Simulation summary

Task: estimate the HSE06 hybrid DFT result for triclinic Cs₆PdTa₄Cl₄F₂₄ (P1̄).
Answer: calculated band gap with spin-orbit coupling 3.39 eV

Q: What does r2SCAN meta-GGA give for cubic tungsten cobalt carbide (W₆Co₆C) (Fd3̄m)?
A: The mean Bader charge (W) is 0.56 e, the mean Bader charge (Co) is -0.27 e and the mean Bader charge (C) is -1.76 e.

Q: What does r2SCAN meta-GGA give for monoclinic magnesium zinc manganese sulfide (MgZnMn₄S₈) (C2/m)?
A: The mean Bader basin volume (Mg) is 5.5 Å³, the mean Bader basin volume (Zn) is 11.1 Å³, the mean Bader basin volume (Mn) is 10.2 Å³ and the mean Bader basin volume (S) is 25.3 Å³.

Q: What does evGW0@PBEsol give for BaScSiF (P4/nmm) (-0.75% biaxial strain in the (100) plane)?
A: The calculated band gap is 1.78 eV.